With vdW-DF-cx, we obtain for alpha-germanium selenide (Pnma) a unit-cell volume of 189.2 Å³ and a number of formula units Z of 4.